Computed values

1. tin in Al25Ga22In1N48: HSE (32% exact exchange) energy over the unstrained binaries 20 meV per cation